Calculated properties

- TiAg2SrF8 (P2/m, monoclinic): r2SCAN meta-GGA isochoric heat capacity (50 K) 84 J/(mol K), isochoric heat capacity (100 K) 157 J/(mol K), isochoric heat capacity (200 K) 232 J/(mol K), isochoric heat capacity (298 K) 262 J/(mol K), isochoric heat capacity (600 K) 288 J/(mol K), isochoric heat capacity (1000 K) 295 J/(mol K)
- Ca2SiB2O7 (P-42_1m, tetragonal): r2SCAN meta-GGA isochoric heat capacity (50 K) 11 J/(mol K), isochoric heat capacity (100 K) 54 J/(mol K), isochoric heat capacity (200 K) 132 J/(mol K), isochoric heat capacity (298 K) 184 J/(mol K), isochoric heat capacity (600 K) 256 J/(mol K), isochoric heat capacity (1000 K) 282 J/(mol K)
- C20H20MnN2O8 (P-1, triclinic): r2SCAN+rVV10 isochoric heat capacity (50 K) 102 J/(mol K), isochoric heat capacity (100 K) 199 J/(mol K), isochoric heat capacity (200 K) 347 J/(mol K), isochoric heat capacity (298 K) 484 J/(mol K), isochoric heat capacity (600 K) 801 J/(mol K), isochoric heat capacity (1000 K) 1000 J/(mol K)
- Ge2S5 (P-1, triclinic): r2SCAN+rVV10 isochoric heat capacity (50 K) 42.0 J/(mol K), isochoric heat capacity (100 K) 84.0 J/(mol K), isochoric heat capacity (200 K) 133.0 J/(mol K), isochoric heat capacity (298 K) 152.6 J/(mol K), isochoric heat capacity (600 K) 168.7 J/(mol K), isochoric heat capacity (1000 K) 172.2 J/(mol K)
- TlZrF5 (P21/c): r2SCAN meta-GGA isochoric heat capacity (50 K) 44.8 J/(mol K), isochoric heat capacity (100 K) 83.3 J/(mol K), isochoric heat capacity (200 K) 130.2 J/(mol K), isochoric heat capacity (298 K) 150.5 J/(mol K), isochoric heat capacity (600 K) 168.0 J/(mol K), isochoric heat capacity (1000 K) 172.2 J/(mol K)
- CsPb (I41/acd): r2SCAN meta-GGA isochoric heat capacity (50 K) 40.4 J/(mol K), isochoric heat capacity (100 K) 47.0 J/(mol K), isochoric heat capacity (200 K) 49.2 J/(mol K), isochoric heat capacity (298 K) 49.6 J/(mol K), isochoric heat capacity (600 K) 49.8 J/(mol K), isochoric heat capacity (1000 K) 49.8 J/(mol K)
- InAuTi (F-43m, cubic): r2SCAN meta-GGA isochoric heat capacity (50 K) 24.3 J/(mol K), isochoric heat capacity (100 K) 50.4 J/(mol K), isochoric heat capacity (200 K) 67.2 J/(mol K), isochoric heat capacity (298 K) 71.1 J/(mol K), isochoric heat capacity (600 K) 73.8 J/(mol K), isochoric heat capacity (1000 K) 74.4 J/(mol K)
- RbSm(CO3)2 (C2/c): r2SCAN meta-GGA isochoric heat capacity (50 K) 48 J/(mol K), isochoric heat capacity (100 K) 97 J/(mol K), isochoric heat capacity (200 K) 138 J/(mol K), isochoric heat capacity (298 K) 163 J/(mol K), isochoric heat capacity (600 K) 208 J/(mol K), isochoric heat capacity (1000 K) 231 J/(mol K)
- Ag3In2P3O12 (C2/c, monoclinic): r2SCAN meta-GGA isochoric heat capacity (50 K) 98 J/(mol K), isochoric heat capacity (100 K) 184 J/(mol K), isochoric heat capacity (200 K) 290 J/(mol K), isochoric heat capacity (298 K) 354 J/(mol K), isochoric heat capacity (600 K) 442 J/(mol K), isochoric heat capacity (1000 K) 476 J/(mol K)
- Nb2SrKO6F (Immm, orthorhombic): r2SCAN meta-GGA isochoric heat capacity (50 K) 45 J/(mol K), isochoric heat capacity (100 K) 110 J/(mol K), isochoric heat capacity (200 K) 185 J/(mol K), isochoric heat capacity (298 K) 219 J/(mol K), isochoric heat capacity (600 K) 256 J/(mol K), isochoric heat capacity (1000 K) 267 J/(mol K)
- MnBiSe3 (P2_1/m, monoclinic): r2SCAN+rVV10 isochoric heat capacity (50 K) 57.5 J/(mol K), isochoric heat capacity (100 K) 96.0 J/(mol K), isochoric heat capacity (200 K) 116.0 J/(mol K), isochoric heat capacity (298 K) 120.5 J/(mol K), isochoric heat capacity (600 K) 123.5 J/(mol K), isochoric heat capacity (1000 K) 124.5 J/(mol K)
- CsP7 (Pbcm, orthorhombic): r2SCAN+rVV10 isochoric heat capacity (50 K) 53.6 J/(mol K), isochoric heat capacity (100 K) 91.2 J/(mol K), isochoric heat capacity (200 K) 145.6 J/(mol K), isochoric heat capacity (298 K) 170.4 J/(mol K), isochoric heat capacity (600 K) 191.2 J/(mol K), isochoric heat capacity (1000 K) 196.8 J/(mol K)
- RuLa2BaO7 (P2_1/c, monoclinic): r2SCAN meta-GGA isochoric heat capacity (50 K) 51 J/(mol K), isochoric heat capacity (100 K) 111 J/(mol K), isochoric heat capacity (200 K) 190 J/(mol K), isochoric heat capacity (298 K) 227 J/(mol K), isochoric heat capacity (600 K) 261 J/(mol K), isochoric heat capacity (1000 K) 270 J/(mol K)
- Sr3LiSbO6 (R-3c, rhombohedral): r2SCAN meta-GGA isochoric heat capacity (50 K) 43 J/(mol K), isochoric heat capacity (100 K) 112 J/(mol K), isochoric heat capacity (200 K) 189 J/(mol K), isochoric heat capacity (298 K) 226 J/(mol K), isochoric heat capacity (600 K) 260 J/(mol K), isochoric heat capacity (1000 K) 268 J/(mol K)
- KNa2CuO2 (I4mm): r2SCAN meta-GGA isochoric heat capacity (50 K) 37.8 J/(mol K), isochoric heat capacity (100 K) 80.4 J/(mol K), isochoric heat capacity (200 K) 117.0 J/(mol K), isochoric heat capacity (298 K) 131.4 J/(mol K), isochoric heat capacity (600 K) 144.0 J/(mol K), isochoric heat capacity (1000 K) 147.6 J/(mol K)
- kutnohorite CaMnC2O6: r2SCAN+U isochoric heat capacity (50 K) 27 J/(mol K), isochoric heat capacity (100 K) 77 J/(mol K), isochoric heat capacity (200 K) 129 J/(mol K), isochoric heat capacity (298 K) 158 J/(mol K), isochoric heat capacity (600 K) 207 J/(mol K), isochoric heat capacity (1000 K) 230 J/(mol K)